Simulation summary

r2SCAN meta-GGA predicts that monoclinic Pd4Zn5Al (C2/m, monoclinic) has a unscreened plasma energy of free electrons of 7.13 eV, a least unscreened plasma energy over polarisations of 6.16 eV, a lowest plasmon of 12.95 eV, a plasmonic quality −ε1/ε2 at 633 nm of 3.2, a sunlight absorbed by an opaque piece of 23 % and a daylight through a 10 nm film of 56 %.